First-principles data

Formula	Symmetry	System	Theory	Remark	Result
SrCoSi	P4/nmm	-	r2SCAN meta-GGA	-	energy below which phonons contribute half of the electrical resistivity at 77 K 13 meV
NaScGe2O6	C2/c	-	r2SCAN meta-GGA	-	ΔE_hull 0.0 meV atom⁻¹; cohesive energy 5.42 eV per atom; density ρ 4.13 g cm⁻³
Cu3Bi	Pm-3m	-	HSE06 hybrid DFT	-	calculated energy band gap 0.00 eV
Cu3SbS3	P212121	-	r2SCAN meta-GGA	-	EFG Vzz (Sb) -24.9 ×10²¹ V/m²; asymmetry parameter of the electric field gradient at Sb 0.08; modulus of the antimony nuclear quadrupole coupling e²Qq/h 327 MHz; highest-frequency Sb NQR line 97.9 MHz
Pnma LaLuO3(001) on P4/nmm LaOCl(001)	-	-	r2SCAN+rVV10 with HSE06 band edges	-	VBM of the film relative to the substrate 0.96 eV; CBM of the film relative to the substrate 1.91 eV
BaPdPO6	P312	-	HSE06 hybrid DFT	-	elastic stiffness coefficient c33 161.4 GPa; elastic stiffness coefficient c44 34.37 GPa; Poisson's ratio from the Hill-averaged bulk and shear moduli 0.332; longitudinal acoustic velocity (polycrystalline average) 5.941 km s⁻¹; transverse acoustic velocity vT in polycrystalline form 2.981 km s⁻¹; Debye characteristic temperature from elastic data 419.6 K
an amorphous solid of 70.0% TeO2, 20.0% WO3, 10.0% La2O3 by moles	-	-	r2SCAN+rVV10	a learned potential made the glass; this method failed its lab check; its conductivities tend to be low	Allen-Feldman thermal conductivity at 300 K 0.492 W/m·K; thermal diffusivity D at T = 300 K 0.240 mm²/s
CaMgPt	P-62m	-	r2SCAN meta-GGA	-	bulk modulus 68 GPa
In2(N2H6)F8·2H2O	P-1	-	r2SCAN+rVV10	-	In rms displacement from equilibrium along a, ⟨u_a²⟩^(1/2), at 298 K 0.096 Å; square root of the b-axis mean-square displacement of In at 298 K 0.102 Å; root-mean-square displacement of indium along the c axis at 298 K 0.085 Å; O rms displacement from equilibrium along a, ⟨u_a²⟩^(1/2), at 298 K 0.110 Å; square root of the b-axis mean-square displacement of O at 298 K 0.135 Å; root-mean-square displacement of oxygen along the c axis at 298 K 0.141 Å
Sc4NiPt2Ag	R-3m	-	r2SCAN meta-GGA	-	bulk modulus 126 GPa
Ag4SeF	P21/m	-	r2SCAN meta-GGA	-	V/N 19.1 Å³ per atom
BaCeAuTeSe2	Cmcm	-	r2SCAN+rVV10	-	ΔE_hull 57 meV atom⁻¹; cohesive energy 4.69 eV per atom; density ρ 6.92 g cm⁻³; spin-orbit-corrected formation energy per atom -1.651 eV per atom
URuIn5	P4/mmm	-	r2SCAN meta-GGA	not the ground state	V/N 23.2 Å³ per atom
tetragonal HgCdTe2(001) [zincblende (100)] on chalcopyrite AgInTe2(001)	-	-	r2SCAN+rVV10	-	d_min across the interface 2.78 Å
Ba3Ti2VO8	P-3m1	-	r2SCAN+U	-	mean V spin magnetic moment including the spin polarization it induces 3 μB
MgZnSe2	I-42d	zinc 2p3/2 core state	HSE06 hybrid DFT	-	BE relative to the VBM 1017.91 eV